Calculated properties

We ran r2SCAN+SOC on electrons in Cd2OS (space group I-42d) (remark: The undoped crystal's own electrons and holes change the coefficient by 10 μV/K or more up to 10¹⁸ per cm³ at 900 K, and the second set's often at heavier doping and lower temperature too. Those values hang on the gap, and on giving electrons and holes the same relaxation time. r2SCAN usually makes a gap too narrow. HSE06 gives these bands a gap of 1.33 eV) and found that its Seebeck coefficient at 900 K and a carrier concentration of 1e+18 cm⁻³ is -314 uV/K, its Seebeck coefficient at 900 K and a carrier concentration of 1e+19 cm⁻³ is -190 uV/K and its Seebeck coefficient at 900 K and a carrier concentration of 1e+20 cm⁻³ is -71 uV/K.
When electrons in Ba2SiP2 (space group P21/c) is calculated with HSE06+SOC, the Seebeck coefficient at 900 K and a carrier concentration of 1e+18 cm⁻³ is -453 uV/K, the Seebeck coefficient at 900 K and a carrier concentration of 1e+19 cm⁻³ is -414 uV/K, the Seebeck coefficient at 900 K and a carrier concentration of 1e+20 cm⁻³ is -227 uV/K and the Seebeck coefficient at 900 K and a carrier concentration of 1e+21 cm⁻³ is -78 uV/K.
We ran r2SCAN+SOC on electrons in RbAuBr3 (space group C2/m) (remark: The undoped crystal's own electrons and holes change the coefficient by 10 μV/K or more up to 10¹⁹ per cm³ at 600 K and up to 10¹⁹ at 900 K, and the second set's often at heavier doping and lower temperature too. Those values hang on the gap, and on giving electrons and holes the same relaxation time. r2SCAN usually makes a gap too narrow. HSE06 gives these bands a gap of 0.76 eV) and found that its Seebeck coefficient at 900 K and a carrier concentration of 1e+18 cm⁻³ is -90 uV/K, its Seebeck coefficient at 900 K and a carrier concentration of 1e+19 cm⁻³ is -183 uV/K, its Seebeck coefficient at 900 K and a carrier concentration of 1e+20 cm⁻³ is -162 uV/K and its Seebeck coefficient at 900 K and a carrier concentration of 1e+21 cm⁻³ is -54 uV/K.
We ran r2SCAN+SOC on holes in La2YInO6 (space group P21/c) and found that its Seebeck coefficient at 900 K and a carrier concentration of 1e+18 cm⁻³ is 824 uV/K, its Seebeck coefficient at 900 K and a carrier concentration of 1e+19 cm⁻³ is 625 uV/K, its Seebeck coefficient at 900 K and a carrier concentration of 1e+20 cm⁻³ is 427 uV/K and its Seebeck coefficient at 900 K and a carrier concentration of 1e+21 cm⁻³ is 234 uV/K.
We ran r2SCAN+SOC on holes in ordered CuInTe0.5S1.5 (space group C2) (remark: The undoped crystal's own electrons and holes change the coefficient by 10 μV/K or more up to 10¹⁹ per cm³ at 600 K and up to 10²⁰ at 900 K, and the second set's often at heavier doping and lower temperature too. Those values, of which some even have their sign reversed, hang on the gap, and on giving electrons and holes the same relaxation time. r2SCAN usually makes a gap too narrow. HSE06 gives these bands a gap of 1.01 eV) and found that its Seebeck coefficient at 900 K and a carrier concentration of 1e+18 cm⁻³ is -120 uV/K, its Seebeck coefficient at 900 K and a carrier concentration of 1e+19 cm⁻³ is 55 uV/K, its Seebeck coefficient at 900 K and a carrier concentration of 1e+20 cm⁻³ is 339 uV/K and its Seebeck coefficient at 900 K and a carrier concentration of 1e+21 cm⁻³ is 172 uV/K.
We ran r2SCAN+SOC on electrons in SrYCuTe3 (space group Cmcm) (remark: The undoped crystal's own electrons and holes change the coefficient by 10 μV/K or more up to 10¹⁹ per cm³ at 900 K, and the second set's often at heavier doping and lower temperature too. Those values hang on the gap, and on giving electrons and holes the same relaxation time. r2SCAN usually makes a gap too narrow. HSE06 gives these bands a gap of 0.97 eV) and found that its Seebeck coefficient at 900 K and a carrier concentration of 1e+18 cm⁻³ is -238 uV/K, its Seebeck coefficient at 900 K and a carrier concentration of 1e+19 cm⁻³ is -374 uV/K, its Seebeck coefficient at 900 K and a carrier concentration of 1e+20 cm⁻³ is -197 uV/K and its Seebeck coefficient at 900 K and a carrier concentration of 1e+21 cm⁻³ is -66 uV/K.
We ran r2SCAN+SOC on electrons in TlPd3O4 (space group Fm-3m) (remark: The undoped crystal's own electrons and holes change the coefficient by 10 μV/K or more up to 10¹⁸ per cm³ at 900 K, and the second set's often at heavier doping and lower temperature too. Those values hang on the gap, and on giving electrons and holes the same relaxation time. r2SCAN usually makes a gap too narrow. HSE06 gives these bands a gap of 1.96 eV) and found that its Seebeck coefficient at 900 K and a carrier concentration of 1e+18 cm⁻³ is -695 uV/K, its Seebeck coefficient at 900 K and a carrier concentration of 1e+19 cm⁻³ is -594 uV/K, its Seebeck coefficient at 900 K and a carrier concentration of 1e+20 cm⁻³ is -402 uV/K and its Seebeck coefficient at 900 K and a carrier concentration of 1e+21 cm⁻³ is -235 uV/K.
We ran HSE06+SOC on holes in LiMg2Tl (space group Fm-3m) and found that its Seebeck coefficient at 900 K and a carrier concentration of 1e+18 cm⁻³ is -16 uV/K, its Seebeck coefficient at 900 K and a carrier concentration of 1e+19 cm⁻³ is -16 uV/K, its Seebeck coefficient at 900 K and a carrier concentration of 1e+20 cm⁻³ is -15 uV/K and its Seebeck coefficient at 900 K and a carrier concentration of 1e+21 cm⁻³ is -3 uV/K.